Calculated properties

Crystal, Symmetry, Functional, Remark, Result
ordered GaSb₀.₅P₀.₅, I4̄2d, r2SCAN + spin-orbit coupling, "The undoped crystal's own electrons and holes change the coefficient by 10 μV/K or more up to 10¹⁸ per cm³ at 900 K, and the second set's often at heavier doping and lower temperature too. Those values hang on the gap, and on giving electrons and holes the same relaxation time. r2SCAN usually makes a gap too narrow. HSE06 gives these bands a gap of 1.53 eV", "thermopower S (undoped, a direction, 600 K) -492 μV/K; thermopower S (undoped, a direction, 900 K) -354 μV/K; S_c (undoped, 600 K) -342 μV/K; S_c (undoped, 900 K) -239 μV/K"
LaSc₃S₆, P2₁/m, HSE06 + spin-orbit coupling, -, "thermopower S (undoped, best-conducting direction, 900 K) -398 μV/K; 900 K undoped thermopower along the axis of second-highest σ 501 μV/K; intrinsic thermopower along the third most conductive direction at 900 K -159 μV/K"
BaAg2SiSeS3, P1, r2SCAN + spin-orbit coupling, -, "thermopower S (undoped, best-conducting direction, 600 K) -335 μV/K; thermopower S (undoped, best-conducting direction, 900 K) -214 μV/K; 600 K undoped thermopower along the axis of second-highest σ -224 μV/K; 900 K undoped thermopower along the axis of second-highest σ -145 μV/K; intrinsic thermopower along the third most conductive direction at 600 K -206 μV/K; intrinsic thermopower along the third most conductive direction at 900 K -141 μV/K"
beta-MoSi₂, -, HSE06 + spin-orbit coupling, -, "thermopower S (undoped, a direction, 300 K) -120 μV/K; thermopower S (undoped, a direction, 600 K) -60 μV/K; thermopower S (undoped, a direction, 900 K) -17 μV/K; S_c (undoped, 300 K) 101 μV/K; S_c (undoped, 600 K) 110 μV/K; S_c (undoped, 900 K) 151 μV/K"